## BaSrMgRh (R3m)
r2SCAN+rVV10 results
distance to the convex hull: 83 meV per atom
crystal binding energy relative to isolated atoms: 3.12 eV per atom
electronic density of states at the Fermi level N(E$_F$): 0.66 per eV per atom
band value of the electronic specific heat coefficient: 6.20 mJ/(mol K²)
crystal density: 4.03 g/cm^3